TiAu2 (I4/mmm); revPBE+D3; local spin moment on Ti: 0.42 Bohr magnetons